Simulation summary

Crystal & Symmetry & Theory & Result \\
\hline
PtGaAlO₅ & P2/m, monoclinic & r2SCAN & conventional cell volume (32 atoms) 344.6 Å³ \\
Cu2PSe4 & I-42m & r2SCAN & cell volume (14 atoms) 315.1 Å³ \\
ordered RbCl₀.₂₅Br₀.₇₅ & Pm3̄m, cubic & r2SCAN+SOC & unit cell volume (8 atoms) 322.3 Å³ \\
rock-salt CdO & - & BLYP & unit-cell volume (Z = 4) 112.9 Å³ \\
GaSi2Sb & P63mc & r2SCAN+rVV10 & cell volume V 191.5 Å³; number of formula units Z 2 \\
PdNiSi2 & P21/m & PBE & cell volume V (8 atoms) 110.0 Å³ \\
La₄SbO₄I & P2/m, monoclinic & r2SCAN+D4 & cell volume 227.0 Å³; number of formula units Z 1 \\
Sc₃Zr₂In₃ & Immm, orthorhombic & r2SCAN & cell volume 360.8 Å³; number of formula units Z 2 \\
BeAl₂SiN₄ & I4̄2m, tetragonal & PET-OMat-S (machine-learned potential) & conventional cell volume 153.4 Å³; number of formula units Z 2; volume per atom 9.588 Å³ \\
Sr₂CN₂Cl₂ & C2/m, monoclinic & revPBE & unit cell volume 317.8 Å³; number of atoms in the cell 14; volume per atom 22.70 Å³ \\
MgIn₂HfO₆ & R3, rhombohedral & SevenNet-l3i5 (machine-learned potential) & unit cell volume (hexagonal axes) 373.8 Å³; number of atoms in the cell 30; volume per atom 12.46 Å³ \\
Ni₃Te₂ & P2₁/m, monoclinic & PBE & cell volume (10 atoms) 177.2 Å³ \\